formula, space group, method, r²SCAN-calculated harmonic lattice heat capacity C_v at 298 K [J/(mol K)]
NbO(PO4), Imm2, "r²SCAN, harmonic, at constant volume", 114.1